DFT results

According to r2SCAN with HSE06 band edges, a native oxygen interstitial (O_i) in SrCaC2O6 (Pmc2_1, #26) has a transition level above valence band (0/-1) of 2.49 eV, a transition level below conduction band (0/-1) of 4.29 eV, a transition level above valence band (-1/-2) of 2.68 eV and a transition level below conduction band (-1/-2) of 4.10 eV.
According to r2SCAN with HSE06 band edges, interstitial Si in forsterite (Mg2SiO4) (Pnma) (remark: further charges may be stable) has a transition level above valence band (+1/0) of 5.00 eV and a transition level below conduction band (+1/0) of 1.70 eV.
At the HSE06 hybrid DFT level, Br on Se's site in beta-GaSe (P63/mmc) shows a transition level above valence band (+1/0) of 1.36 eV, a transition level below conduction band (+1/0) of 0.52 eV, a transition level above valence band (0/-1) of 1.45 eV and a transition level below conduction band (0/-1) of 0.43 eV.
At the HSE06 hybrid DFT level, calcium-site lanthanum (La_Ca) in ZnCaO2 (Pna2_1, #33) shows a transition level above valence band (+1/0) of 3.77 eV and a transition level below conduction band (+1/0) of 0.07 eV.
At the r2SCAN with HSE06 band edges level, barium-site potassium (K_Ba) in Ba4B2ON4 (Cmce, #64) (site 8f at 0 0.19 0.31) (remark: further charges may be stable) shows a transition level above valence band (0/-1) of 0.56 eV and a transition level below conduction band (0/-1) of 3.44 eV.
According to HSE06 hybrid DFT, barium-site potassium (K_Ba) in In2Ba3P4 (C2/c, #15) (site 8f at 0.12 0.37 0.54) has a transition level above valence band (0/-1) of 0.02 eV and a transition level below conduction band (0/-1) of 1.80 eV.
According to HSE06 hybrid DFT, interstitial H in MgZn3O4 (Cm) has a transition level above valence band (+1/0) of 3.02 eV and a transition level below conduction band (+1/0) of 0.05 eV.
At the r2SCAN with HSE06 band edges level, an interstitial hydrogen atom (H_i) in GaLaSr2O5 (Fmmm, #69) shows a transition level above valence band (+1/-1) of 3.35 eV and a transition level below conduction band (+1/-1) of 1.64 eV.